Computed values

- Hf3O4H4 [Pmmn]: r2SCAN mean atomic volume 9 A^3/atom
- CoNiIr2 [C2/m]: r2SCAN total DOS at the Fermi energy calculated with SOC 1.01 per eV per atom, E<sub>coh</sub> (SOC) 5.48 eV atom⁻¹
- amorphous Si59B26N15 at 2.320 g/cm³: r2SCAN with HSE06's shift (remark: a learned potential made the glass; this method failed a lab check: refractive index) refractive index at 633 nm 3.468
- trigonal As<sub>2</sub>O<sub>8</sub>Rb<sub>3</sub>Y [P-3m1]: DD-RSH-CAM with spin-orbit coupling computed DD-RSH-CAM minimum direct gap minus fundamental gap 0.11 eV